Simulation summary

crystal & symmetry & method & stabilisation of the most favourable collinear or non-collinear magnetic structure with respect to FM [meV per magnetic atom] \\
\hline
Mn3B4 & Immm & DFT (LDA) & 8 \\